Calculated properties

## ZrTi2C2 in R-3m, #166
DFT-r2SCAN results
mean imaginary part of the interband dielectric function from 800 to 2500 nm: 26

## HfRuAl in Cmcm, #63
DFT-r2SCAN results
mean imaginary part of the interband dielectric function from 800 to 2500 nm: 25

## La3SnO in C2/m, #12
r2SCAN+rVV10 results
mean imaginary part of the interband dielectric function from 800 to 2500 nm: 26

## ScHfInGa in P4mm, #99
DFT-r2SCAN results
mean imaginary part of the interband dielectric function from 800 to 2500 nm: 27

## ScHf2Ni2 in P4/mbm, #127
DFT-r2SCAN results
mean imaginary part of the interband dielectric function from 800 to 2500 nm: 49

## BaRu2Si2 in Fddd, #70
DFT-r2SCAN results
mean imaginary part of the interband dielectric function from 800 to 2500 nm: 23

## Sr2Au3InGe4 in P-4m2, #115
DFT-r2SCAN results
mean imaginary part of the interband dielectric function from 800 to 2500 nm: 29

## Pd2CuAu3 in Cmmm, #65
DFT-r2SCAN results
mean imaginary part of the interband dielectric function from 800 to 2500 nm: 24